Mg3YLu2Ir2Au [Amm2, no. 38] | r²SCAN | density of states N(E) averaged over approximately EF ± 0.4 eV 0.543 states/eV per atom | ΔE_mix vs. P-62m Mg3Y3Ir2Au and P-62m Mg3Lu3Ir2Au 0.691 meV atom⁻¹
Au3Ag3Ga [P6_3/m, no. 176] | LDA | density of states N(E) averaged over approximately EF ± 0.4 eV 0.281 states/eV per atom
Pd6Au5In [P2/m, no. 10], on the lattice of Pd6Au5Ag | HSE06 | density of states N(E) averaged over approximately EF ± 0.4 eV 0.335 states/eV per atom
Mn3PtAs [P-4m2, no. 115] | r²SCAN+SOC | density of states N(E) averaged over approximately EF ± 0.4 eV 0.467 states/eV per atom | largest atomic spin magnetic moment 3.853 μB | largest magnitude of the atomic orbital moment μL 0.017 μB
LaInSiGe [P3m1] | r²SCAN | density of states N(E) averaged over approximately EF ± 0.4 eV 0.347 states/eV per atom | maximum zone-centre phonon frequency ω_max of the modelled cell 292.5 cm-1 | ΔE_mix vs. P-3m1 LaInSi2 and P-3m1 LaInGe2 6.329 meV atom⁻¹
AlB2-type titanium diboride, bismuth atom occupying a titanium lattice site, 1 in 8 | LAK | density of states N(E) averaged over approximately EF ± 0.4 eV 0.212 states/eV per atom
Pd9Ni2Au [P4/mmm, no. 123], at 6 GPa | PBEsol | density of states N(E) averaged over approximately EF ± 0.4 eV 1.465 states/eV per atom | DOS spin polarization near EF -30.98 % | largest atomic spin magnetic moment 0.805 μB | MCA energy (positive for easy-axis anisotropy) 0.002 meV atom⁻¹ | magnetocrystalline anisotropy energy per unit volume (positive values favor an easy axis) 0.025 MJ/m³ | orbital contribution to the magnetic moment of the most magnetic element 0.100 μB
MgSc3N [Pm-3m, no. 221] | LDA | density of states N(E) averaged over approximately EF ± 0.4 eV 0.943 states/eV per atom
HfMoN2 [P-6m2, no. 187], vanadium atom occupying a molybdenum lattice site, 25% V | r²SCAN | density of states N(E) averaged over approximately EF ± 0.4 eV 0.415 states/eV per atom
ScRhPtSn [I-4m2, no. 119] | HISS | density of states N(E) averaged over approximately EF ± 0.4 eV 0.195 states/eV per atom
Ti5MoC4Si2 [P3m1], Ge substituting for Si (next to 3 Mo and 3 Ti), 1 in 8 | HISS | density of states N(E) averaged over approximately EF ± 0.4 eV 0.225 states/eV per atom
Zr5In3 [P6_3/mcm, no. 193], neutral zirconium monovacancy (8-fold site), 32-atom cell | r²SCAN | density of states N(E) averaged over approximately EF ± 0.4 eV 1.004 states/eV per atom
TiW3S6Te2 [P3m1] | PBEsol | density of states N(E) averaged over approximately EF ± 0.4 eV 0.172 states/eV per atom
TaNb2WSe8 [Imm2], neutral W-on-Nb antisite, 24-atom cell | rVV10 (remark: doubtful: the cell's symmetry or starting geometry may have kept it from a lower structure) | density of states N(E) averaged over approximately EF ± 0.4 eV 0.578 states/eV per atom
Co19PdB8P4 [C2/m, no. 12] | PBEsol | density of states N(E) averaged over approximately EF ± 0.4 eV 0.931 states/eV per atom | DOS spin polarization near EF -19.91 % | largest atomic spin magnetic moment 0.572 μB
Zr2CB [P4mm] | SCAN | density of states N(E) averaged over approximately EF ± 0.4 eV 0.361 states/eV per atom